Simulation summary

ordered SnSe₁.₅S₀.₅ in No. 2, (1̄11) face, outermost layer 2 Se, subsurface 2 Sn
functional: r2SCAN+rVV10
theoretical Eg(surface): 0.71 eV

LuVO₃ in No. 62
functional: r2SCAN+U
dω/dP of the highest-frequency phonon: 4.2 cm-1/GPa
mode Grüneisen parameter γ(ω_max): 1.30
lowest Grüneisen parameter among modes from 50 cm-1 upward: 0.64
volumetric elastic modulus: 202 GPa

Pt₂Ge/In₂AsP(001) stack
functional: r2SCAN with HSE06 band edges
remark: this method failed a lab check: a barrier's change between two contacts on one III–V crystal; this method failed a lab check: a barrier's change between two nitrides or other such compounds on Si or Ge
Ec − EF at the interface: 0.25 eV
EF − Ev at the interface: 0.50 eV

Ta₂Ni₃S₈ in No. 55, native Ni interstitial
functional: r2SCAN with HSE06 band edges
remark: further charges may be stable
(+1/0) level relative to the valence band maximum: 0.87 eV
(+1/0) level's depth below the conduction band minimum: 0.22 eV

Cs₂RhOCl₅ in No. 63
functional: r2SCAN+rVV10
mean Bader effective charge QB of Cs: 0.88 e
mean Bader effective charge QB of Rh: 1.38 e
mean Bader effective charge QB of O: -0.45 e
mean Bader effective charge QB of Cl: -0.54 e

cristobalite-type boron phosphate
functional: r2SCAN meta-GGA
remark: without LO-TO splitting
highest phonon wavenumber at q = 0 (without LO–TO splitting): 1128 cm^-1

B₄AsP₃ in No. 31, H in an interstitial position
functional: the study of a defect (r2SCAN, against HSE06's band edges)
formation energy of the defect with the Fermi level at mid-gap, under growth conditions that favour it: 3.07 eV

K₂Cu₂SeTe in No. 187
functional: DFT (PBEsol)
enthalpy of formation: -0.59 eV per atom

LaRuCoAs₂ in No. 119
functional: HSE06 hybrid DFT
theoretical energy band gap: 0.00 eV

InVCl₄ in No. 15
functional: HSE06 hybrid DFT
theoretical smallest direct band-gap energy Eg,dir: 1.69 eV

YAlTeO₆ in No. 163, Mg dopant on an Al site, in the growth that favours it most
functional: r2SCAN with HSE06 band edges
remark: further charges may be stable
defect formation energy ΔHD,q (q = 0, EF = EV): 1.95 eV
defect formation energy ΔHD,q (q = -1, EF = EV): 3.33 eV

copper(II) hexafluoroarsenate in No. 2
functional: r2SCAN+rVV10 and HSE06
position of the strongest infrared absorption band: 730 cm^-1
absolute infrared intensity of the most intense band: 424 km/mol
total IR intensity: 3369 km/mol
highest polar LO phonon frequency: 792 cm^-1

Bi₂TiO₅ in No. 62
functional: r2SCAN shifted to the HSE06 gap+SOC
refractive index na at 589 nm: 2.45
n (E ∥ b, λ = 589 nm): 2.46
refractive index n in the crystallographic c direction at λ = 589 nm: 2.36

Dy₃Tl₅ in No. 63
functional: r2SCAN meta-GGA
Fermi-level density of states g(EF) in the presence of SOC: 0.47 per eV per atom

Rb₂LiRhCl₆ in No. 164
functional: r2SCAN+rVV10
hole eff. mass (ab plane): 4.8 m₀
hole mass parallel to the c-axis: 2.7 m₀

Sc₃Zn₄Sn₂ in No. 12
functional: r2SCAN meta-GGA
λ at the reflectance dip: 460 nm
dip reflectivity R_dip: 46 %

InMo3Te3 in P63/m
functional: r2SCAN+SOC
remark: The undoped crystal's own electrons and holes change the coefficient by 10 μV/K or more up to 10²⁰ per cm³ at 300 K, up to 10²⁰ at 600 K and up to 10²⁰ at 900 K, and the second set's often at heavier doping and lower temperature too. Those values, of which some even have their sign reversed, hang on the overlap, and on giving electrons and holes the same relaxation time. r2SCAN can close a real gap
thermopower S (undoped, T = 300 K): 22 uV/K
thermopower S (undoped, T = 600 K): 2 uV/K
thermopower S (undoped, T = 900 K): -6 uV/K

K₂Li₂TiS₄ in No. 132
functional: HSE06 hybrid DFT
theoretical energy band gap: 3.25 eV

zinc blende Si₀.₅Ge₀.₅ in No. 216, P–F complex (P_{Si}–Fᵢ), an ordered alloy
functional: r2SCAN meta-GGA
remark: P_Si–F_i(+2) can rearrange into a lower defect; P_Si(+1) can rearrange into a lower defect; F_i(+1) can rearrange into a lower defect; F_i can rearrange into a lower defect
E_bind ((P_{Si}–Fᵢ)[+2] formed from P_{Si}[+1] + Fᵢ[+1], energy cost of separating the pair): -0.26 eV

SrSnSeO₆ in No. 149, on the lattice of SrSnTeO6
functional: DFT (PBEsol)
remark: without LO-TO splitting
highest phonon wavenumber at q = 0 (without LO–TO splitting): 629 cm^-1

orthorhombic YF₃(101)/tetragonal BaTe₃(100)
functional: r2SCAN+rVV10
work per unit area to separate the interface into two free surfaces: 0.50 J/m2
shortest film–substrate distance: 2.59 Å
interface dipole Δ: -1.27 eV

Nb₃SI₆Br in No. 156
functional: r2SCAN+rVV10
enthalpy of formation: -0.82 eV per atom

fcc Pt(111)/rhombohedral LaAlO₃(0001)
functional: r2SCAN+rVV10
shortest film–substrate distance: 2.09 Å
interface dipole Δ: 1.57 eV

La₂ScAlO₆ in No. 148
functional: G0W0+BSE
remark: doubtful
binding energy Eb of the lowest-energy direct exciton: 0.585 eV
energy of the first bright exciton: 6.725 eV
photon energy at which the absorption coefficient reaches 10 μm⁻¹: 6.590 eV
reflectance (589 nm): 12.26 %
n(589 nm): 2.078